Computed values

Formula & Space group & Case & Method & Remark & Result \\
\hline
Cs₂RbInP₂ (cesium rubidium indium phosphide) & Ibam & Cs vacancy, at the chemical potential limit most favorable to the defect & r2SCAN+rVV10 with HSE06 band edges & further charges may be stable & defect formation energy at the valence band maximum (q = 0) 1.50 eV; defect formation energy at the valence band maximum (q = -1) 1.85 eV \\
ordered Sc₀.₂₅Al₀.₇₅N & Cm & Al self-interstitial, at the chemical potential limit most favorable to the defect & r2SCAN with HSE06 band edges & - & defect formation energy at the valence band maximum (q = 0) 6.44 eV \\
FeSi₄As₄ & P1 & As vacancy, 1a site, fractional coordinates 0.16, 0.02, 0.31, growth limit where the defect forms most readily & r2SCAN with HSE06 band edges & further charges may be stable & defect formation energy at the valence band maximum (q = +1) 1.69 eV; defect formation energy at the valence band maximum (q = 0) 2.42 eV; defect formation energy at the valence band maximum (q = -1) 3.41 eV; defect formation energy at the valence band maximum (q = -2) 4.83 eV; defect formation energy at the valence band maximum (q = -3) 6.15 eV \\
Ag₄P₂S₇ & C2/c & N substitutional on S, crystallographic site 4e at (0, -0.0, 0.25), synthesis conditions most favoring the defect & r2SCAN with HSE06 band edges & - & defect formation energy at the valence band maximum (q = 0) 1.83 eV; defect formation energy at the valence band maximum (q = -1) 1.98 eV \\